| crystal | space group | theory | one-dimensional r.m.s. amplitude of vibration of lead atoms at 0 K [Å] | one-dimensional r.m.s. amplitude of vibration of fluorine atoms at 0 K [Å] |
|---|---|---|---|---|
| PbF4 | I4/mmm | r2SCAN+rVV10 | 0.032 | 0.073 |